At the HSE06 level, the (021) surface of Ni3Se4O10Cl2 in C2/m (ending in O (out of SeO) over Se (out of SeO) and NiO2Cl, from the bulk band edges) shows an E_vac − E_VBM of 7.3 eV.

At the r2SCAN level, the (101) face of Ba₂CaCu₂HgO₆ (Hg-1212) in #123 (terminated by CuO over Ba, from the bulk band edges) shows an E_vac − E_VBM of 3.3 eV.

At the r2SCAN level, the (101) CaB₂C₂ surface in #140 (terminated by B over C, from the bulk band edges) shows an E_vac − E_VBM of 4.4 eV.

At the r²SCAN+rVV10 level, the (001) C₄H₆DyFO₆ surface in #12 (terminated by 2 H over O and 2 O, from the bulk band edges) (remark: 4f levels left out) shows an E_vac − E_VBM of 7.0 eV.

At the r²SCAN+rVV10 level, the (110) C₈H₆Br₂CdN₄ surface in #63 (terminated by 2 Br (out of CNBr₂) over Cd, from the bulk band edges) shows an E_vac − E_VBM of 7.7 eV.

At the r2SCAN level, the (010) Ag₂RhF₅ surface in #63 (terminated by 2 F over 2 Ag, from the bulk band edges) shows an E_vac − E_VBM of 7.0 eV.

According to r2SCAN, the (101) LiSr₂TaO₅ surface in #74 has an E_vac − E_VBM of 3.1 eV.

At the SCAN+rVV10 level, the (112̄0) MgPbSnS₃ surface in #156 (5.9 Å thick film) shows an E_vac − E_VBM of 4.5 eV.

According to r2SCAN, the (112̄0) GaCrO₃ surface in #161 has an E_vac − E_VBM of 5.6 eV.

According to r²SCAN+U, the (110) CaNdAlO₄ surface in #107 (remark: 4f levels left out) has an E_vac − E_VBM of 6.1 eV.

According to r2SCAN, the (201̄) Zn₃Al₂Te₆ surface in #5 has an E_vac − E_VBM of 5.3 eV.

According to HSE06+D3(BJ), a two-dimensional (2D) nanosheet of AcFBrI in #160 (3 layers thick) (remark: doubtful) has an E_vac − E_VBM of 7.1 eV.

According to r2SCAN, the (101) surface of Mg2NF in I41/amd (ending in F over Mg, from the bulk band edges) has an E_vac − E_VBM of 3.8 eV.

According to HSE06, the (101̄4) AlCrF₆ surface in #148 (terminated by 2 F over AlCrF₂, from the bulk band edges) has an E_vac − E_VBM of 11.0 eV.

At the HSE06 level, the (010) InTaO₃ surface in #12 (8.3 Å thick film) shows an E_vac − E_VBM of 4.9 eV.

According to r²SCAN+rVV10, the (001) NaEu(C₂O₄)(SO₃)·3H₂O surface in #2 (terminated by C over OH, from the bulk band edges) has an E_vac − E_VBM of 4.0 eV.

At the WC level, the (010) surface of Ba3Cu2O5 in Immm (6.1 Å film) shows an E_vac − E_VBM of 2.9 eV.

At the r2SCAN level, the (101) ThCr2Si2-type BaCu₂S₂ surface (terminated by S over Cu, from the bulk band edges) shows an E_vac − E_VBM of 4.6 eV.

At the r2SCAN level, the (001) surface of SrZrO3 in Pnma (ending in 2 O over O, from the bulk band edges) shows an E_vac − E_VBM of 6.3 eV.

According to HSE12s, the (010) Nb₂Te₃ surface in #11 (5.4 Å thick film) (remark: doubtful: this k-mesh is coarse for a metal) has an E_vac − E_VBM of 5.0 eV.

According to r2SCAN, the (110) surface of SrAuBi in F-43m (12.5 Å film) has an E_vac − E_VBM of 3.7 eV.

According to HSE06, the (001) surface of monoclinic CuNb2O6 in P21/c (ending in O over 2 O, from the bulk band edges) has an E_vac − E_VBM of 8.8 eV.

At the HSE06 level, the (101̄1) CaMg₂As₂ surface in #164 (terminated by Mg over As, from the bulk band edges) shows an E_vac − E_VBM of 4.0 eV.

According to r2SCAN, the (001) Sm₂OS₂ surface in #14 (terminated by S over S and O, from the bulk band edges) (remark: 4f levels left out) has an E_vac − E_VBM of 6.3 eV.

At the r²SCAN+U+rVV10 level, the (001) beta-K2SO4-type rubidium tetrachlorocobaltate surface (terminated by Rb over 2 Cl, from the bulk band edges) shows an E_vac − E_VBM of 6.2 eV.

According to HSE06, the (112) face of CaH₂P₂O₇ (calcium acid pyrophosphate) in #15 (terminated by H over O, O, O and H, from the bulk band edges) has an E_vac − E_VBM of 9.0 eV.

At the HSE06 level, the (001) ErCrO₄ surface in #88 (5.6 Å thick film) (remark: doubtful) shows an E_vac − E_VBM of 6.7 eV.

At the r²SCAN+U level, the (001) KMn₂FeO₆ surface in #12 shows an E_vac − E_VBM of 3.5 eV.

According to r2SCAN, the (001) La₂MgO₄ surface in #64 (terminated by half a plane of O over O, from the bulk band edges) has an E_vac − E_VBM of 6.0 eV.

According to HSE06, the (203̄) Bi₂InS₄Cl surface in #12 (terminated by S over half a plane of Cl, S and Bi, from the bulk band edges) has an E_vac − E_VBM of 7.3 eV.

According to HSE06, the (010) surface of brannerite-type MnV2O6 in C2/m (ending in MnV2O6 over MnV2O6, from the bulk band edges) has an E_vac − E_VBM of 6.6 eV.

According to r²SCAN+rVV10, the (001) CuInSiTe₄ surface in #82 (terminated by half a plane of Si over 2 Te, from the bulk band edges) has an E_vac − E_VBM of 5.2 eV.